DFT results

## Ta5Ge3 [I4/mcm]
LAK results
unit cell volume (32 atoms): 543.7 Å³

## Al<sub>2</sub>TeSe [R3m, no. 160]
r2SCAN+rVV10 results
conventional cell volume (hexagonal axes): 337.6 Å³
number of formula units Z: 3

## MoW<sub>3</sub>O<sub>12</sub> [I4mm, no. 107]
PET-OMAD-S (machine-learned potential) results
cell volume: 445.5 Å³
number of formula units Z: 2

## CuNi<sub>2</sub>Zr<sub>2</sub> [C2/c, no. 15]
r2SCAN meta-GGA results
unit cell volume: 307.3 Å³
number of formula units Z: 4